Calculated properties

With r2SCAN, we obtain for Cu3PO4 (P-43m, no. 215) an interband onset of 0.67 eV, a sunlight absorbed by an opaque piece of 86 %, a daylight through a 10 nm film of 83 % and a mean interband ε2 from 800 to 2500 nm of 1.0.
Calculations on Sr2FeMoO6 (C2/m) with r2SCAN+U yield an interband onset of 0.73 eV, a sunlight absorbed by an opaque piece of 82 %, a daylight through a 10 nm film of 93 %, a width of hyperbolic range of 0.10 eV and a mean interband ε2 from 800 to 2500 nm of 3.7.